CoNi (P$\bar{3}$m1, no. 164) / PBEsol / cell volume: 62.34 Å³ / number of atoms in the cell: 6 / volume per atom: 10.39 Å³
Ta$_{2}$IrCo$_{5}$ (Amm2, no. 38) / r²SCAN+rVV10 / unit-cell volume: 195.0 Å³ / number of atoms in the cell: 16